monoclinic Ca4O11Ti4 (space group Pm, no. 6)
functional: r²SCAN+U
net magnetic moment μ: 0.0 μB per atom